DFT results

α-GaF$_3$(01$\bar{1}$2) grown on monoclinic Ta$_2$O$_5$(111) was studied in r2SCAN+rVV10, where its separation work equals 1.11 J m-2, its minimum atom–atom distance between film and substrate equals 1.83 angstrom and its interface dipole Δ equals 1.76 eV. Ni1 Zr3 (P4/mmm, No. 123) was studied in DFT (r2SCAN), where its formation energy equals -0.17 eV per atom. Cl6 Mn1 Sn1 Tl2 (R$\bar{3}$, No. 148) was studied in hybrid DFT (HSE06), where its magnitude of the largest Mn magnetic moment within atomic spheres equals 4.47 Bohr magnetons. Within DFT (PBEsol), Mg1 Ni1 Zn1 (Imma, No. 74) is found to have a B$_0$ of 107 GPa. Within DFT (r2SCAN), Mn4 Rh1 Zr5 (P4/mmm, No. 123) is found to have a Drude plasma energy ħΩ_p of 3.64 eV, an rms band velocity at the Fermi level of 3.23 ×10⁵ m/s, a product of resistivity and mean free path of 12.8 ×10⁻¹⁶ Ω m², a smallest principal plasma frequency of 0.91 eV, a maximum Drude plasma frequency of 4.41 eV and a ρ × λ (best axis) of 8.75 ×10⁻¹⁶ Ω m². Mn4 S8 Sn1 (R$\bar{3}$m, No. 166) was studied in DFT (r2SCAN), where its total spin magnetization with SOC equals 14.10 μB per formula unit. ZnPdPt2O6 (Cmmm) was studied in DFT (r2SCAN), where its B$_0$ equals 216 GPa. Ge1 O8 Ti3 (Pmmm, No. 47) (on the lattice of Sn3GeO8) was studied in hybrid DFT (HSE06), where its theoretical E$_{gap}$ equals 2.41 eV. Within hybrid DFT (HSE06), Al2 Ga1 In1 P3 Sb1 (Pm, No. 6) is found to have a theoretical E$_{gap}$ of 1.04 eV. Nb1 Pu3 Rb3 S8 (R$\bar{3}$m, No. 166) was studied in r2SCAN+rVV10, where its μ_Pu equals 4.70 Bohr magnetons and its μ_Nb equals 0.74 Bohr magnetons. 6H-Ba$_3$YRu$_2$O$_9$(10$\bar{1}$0) (terminated by a half-occupied layer of Ba$_2$Y$_2$ over O) was studied in DFT (r2SCAN), where its sphere-integrated magnetisation of the outermost ruthenium atoms equals 1.27 Bohr magnetons. Dy1 N6 Tm5 (C2/m, No. 12) was studied in DFT (r2SCAN), where its CBM effective mass equals 0.20 mₑ. In5 Mg1 Pt1 (P4/mmm, No. 123) was studied in DFT (r2SCAN), where its average partial charge on magnesium by Bader partitioning equals 1.46 e, its average partial charge on platinum by Bader partitioning equals -1.27 e and its average partial charge on indium by Bader partitioning equals -0.04 e. O6 Pt1 Sr4 (R$\bar{3}$c, No. 167) was studied in r2SCAN shifted to the HSE06 gap, where its ordinary-ray index of refraction at a wavelength of 589 nm equals 2.07 and its refractive index along the c axis at 589 nm equals 2.10. O2 Sn1 Zn1 (P2$_1$/m, No. 11) (at 15 GPa) was studied in r2SCAN+D3(BJ), where its volume equals 12.5 Å^3/atom. Pd5 Sb2 Te2 (C2/m, No. 12) was studied in DFT (r2SCAN), where its Te 5s electron count per atom (filled states) equals 1.8, its centre of gravity of the occupied Te 5s states with respect to the Fermi energy equals -11.89 eV, its Te 5p electron count per atom (filled states) equals 4.1 and its centre of gravity of the occupied Te 5p states with respect to the Fermi energy equals -3.79 eV.